{"formula": "F5MgSb", "sg": "C2/c", "xc": "G0W0 from r²SCAN (with r²SCAN's spin-orbit coupling added)", "minimum vertical band gap from one-shot GW with spin-orbit coupling [eV]": 8.06, "theoretical energy difference between the lowest direct and fundamental quasiparticle gaps (G₀W₀ including spin–orbit coupling) [eV]": 0.02}